DFT-HSE06 run on rhombohedral K2Zr(BO3)2 (R-3m, no. 166), point defect H_i finished: transition level above valence band (+1/-1) = 3.40 eV, transition level below conduction band (+1/-1) = 1.90 eV
r²SCAN, against HSE06's band edges run on tetragonal MgBeSn2P4 (magnesium beryllium tin phosphide) (I-4, no. 82), point defect Ag_i finished: defect's donor level, below the conduction-band bottom = 0.40 eV, defect's acceptor level, above the valence-band top = 1.47 eV, defect's deepest level, from the nearer band edge = 0.40 eV
DFT-r2SCAN run on Fe3Ni12Al (P4/mmm) finished: field gradient Vzz (Al) = -0.06 ×10²¹ V/m², field gradient's asymmetry (Al) = 0.00, quadrupole coupling size (Al) = 0.196 MHz, highest NQR line (Al) = 0.059 MHz
r²SCAN+U run on rhombohedral BaMn(SO4)2 (R-3, no. 148) finished: rms displacement at 298 K (Ba, c) = 0.107 Å, rms displacement at 298 K (Ba, perpendicular to c) = 0.093 Å, rms displacement at 298 K (Mn, c) = 0.094 Å, rms displacement at 298 K (Mn, perpendicular to c) = 0.092 Å, rms displacement at 298 K (S, c) = 0.090 Å, rms displacement at 298 K (S, perpendicular to c) = 0.079 Å